DFT results

GaAl2Fe6B6 (No. 12)
functional: r²SCAN
unit cell volume: 272.6 Å³
number of formula units Z: 2

Ag2CuPO4 (P1)
functional: HSE06
unit cell volume: 107.5 Å³
number of formula units Z: 1
volume per atom: 13.44 Å³

WNbSeSTe2 (P3m1)
functional: rVV10
unit cell volume: 143.8 Å³
number of atoms in the cell: 6

MgAuN (F-43m)
functional: PBEsol
unit cell volume (12 atoms): 166.7 Å³
volume per atom: 13.89 Å³

KFeHf2F11 (Cm)
functional: PBE+U
unit cell volume: 470.1 Å³
number of formula units Z: 2

Zn2NF (No. 122)
functional: r²SCAN
unit cell volume (16 atoms): 210.7 Å³

InNiAuMn (No. 131)
functional: PET-OMat-S (machine-learned potential)
unit cell volume: 128.0 Å³
number of atoms in the cell: 8

Cu4MnS5 (I-4)
functional: r²SCAN
unit cell volume (Z = 2): 354.6 Å³

Sn3Na2F8 (No. 1)
functional: r²SCAN
unit cell volume (Z = 1): 226.1 Å³

ordered Ta0.5Nb0.5N (No. 44)
functional: r²SCAN
unit cell volume: 86.70 Å³
number of atoms in the cell: 8

ZrTiSrBaO6 (No. 216)
functional: CHGNet 0.3.0 (machine-learned potential)
unit cell volume: 553.9 Å³
number of formula units Z: 4

Co3CaGe2 (No. 191)
functional: r²SCAN
unit cell volume: 88.50 Å³
number of atoms in the cell: 6

IrAsO4 (No. 109)
functional: MS-B86bl
unit cell volume: 256.0 Å³
number of formula units Z: 4

Pb2MgWO6 (R-3)
functional: r²SCAN
unit cell volume (hexagonal axes): 380.4 Å³
number of formula units Z: 3

zinc-blende CdSe
functional: HSE06
unit cell volume: 232.1 Å³
number of atoms in the cell: 8

AlTaO4 (Pnc2)
functional: r²SCAN
unit cell volume (Z = 2): 121.2 Å³
volume per atom: 10.10 Å³

LiBVO4 (No. 62)
functional: PBE+U
unit cell volume (Z = 4): 266.6 Å³
volume per atom: 9.520 Å³

ordered SrBr0.75Cl1.25 (No. 6)
functional: PBEsol
unit cell volume (12 atoms): 373.0 Å³

GaAlLu2Zn2Se2Te6 (No. 1)
functional: r²SCAN
unit cell volume: 454.8 Å³
number of formula units Z: 1

CdK2H4 (No. 139)
functional: SevenNet-0 (machine-learned potential)
unit cell volume (14 atoms): 230.0 Å³

RuCeGeSi (No. 63)
functional: r²SCAN
unit cell volume: 306.2 Å³
number of formula units Z: 4

CdSc2N (No. 194)
functional: r²SCAN
unit cell volume (Z = 2): 136.1 Å³

Ta6C2N (P312)
functional: MACE-MPA-0 (machine-learned potential)
unit cell volume: 124.4 Å³
number of formula units Z: 1
volume per atom: 13.82 Å³

PtSr2Se (No. 166)
functional: PBEsol
unit cell volume (hexagonal axes): 343.9 Å³
number of atoms in the cell: 12

Lu2Pt (Pnma)
functional: PET-OMat-S (machine-learned potential)
unit cell volume (Z = 4): 281.2 Å³

NbTiMg2O5N (No. 1)
functional: r²SCAN
unit cell volume: 107.8 Å³
number of atoms in the cell: 10

Ir3La (No. 166)
functional: revPBE
unit cell volume (hexagonal axes, 36 atoms): 685.4 Å³

YCuP (P-6m2)
functional: PET-OMat-S (machine-learned potential)
unit cell volume (3 atoms): 52.95 Å³

AlAs
functional: LAK
unit cell volume (8 atoms): 188.3 Å³

ordered HgSe0.25S0.75 (No. 215)
functional: PET-OMat-S (machine-learned potential)
unit cell volume (8 atoms): 223.3 Å³

δ-TaN (No. 225)
functional: rev-vdW-DF2
unit cell volume (8 atoms): 85.20 Å³

ScAsPo (No. 129)
functional: r2SCAN+rVV10
unit cell volume (Z = 2): 151.1 Å³